Rh2CoGe (I4/mmm) was studied in GGA-PBEsol, where its polycrystalline P-wave velocity equals 5.678 km/s, its shear sound speed (polycrystalline) equals 2.823 km/s and its ΘD (elastic) equals 402.9 K.